Simulation summary

| compound | space group | theory | result |
|---|---|---|---|
| In2CO | R-3m | r²SCAN+rVV10 | unit cell volume (hexagonal axes) 351.2 Å³; number of formula units Z 6; volume per atom 14.63 Å³ |
| BaPdAgZn intermetallic | R3m | MACE-MPA-0 (machine-learned potential) | unit cell volume (hexagonal axes, Z = 3) 307.1 Å³; volume per atom 25.59 Å³ |
| Sr3Pd2Al3 | Pnma | r²SCAN | unit cell volume (32 atoms) 820.2 Å³ |
| TiSn3C4 (titanium tin carbide) | P3m1 | PET-OMAD-S (machine-learned potential) | unit cell volume 121.2 Å³; number of formula units Z 1 |
| CdHg4Te5 (cadmium mercury telluride) | I-4m2 | GGA-PBE | unit cell volume 735.5 Å³; number of formula units Z 2 |
| MnFeAl intermetallic | Pmmm | r²SCAN | unit cell volume (Z = 2) 78.36 Å³ |
| Pb2Mg6Se4Te3S | Fmm2 | PET-OMat-S (machine-learned potential) | unit cell volume 2054 Å³; number of formula units Z 4 |
| Sr2Sb | I4/mmm | r²SCAN+rVV10 | unit cell volume 445.1 Å³; number of atoms in the cell 12 |
| ZrRu3C (zirconium ruthenium carbide) | Pm-3m | PET-OMAD-S (machine-learned potential) | unit cell volume 66.27 Å³; number of formula units Z 1 |
| demicheleite-(Cl) (BiSCl) | Pnma | PET-OMat-S+D3(BJ) (machine-learned potential) | unit cell volume 303.3 Å³; number of atoms in the cell 12 |
| WTa2Pt intermetallic | P4/mmm | PW91 | unit cell volume 67.95 Å³; number of formula units Z 1; volume per atom 16.99 Å³ |
| Mg2ZnCdTi2O8 | Imm2 | SevenNet-l3i5 (machine-learned potential) | unit cell volume 326.2 Å³; number of formula units Z 2 |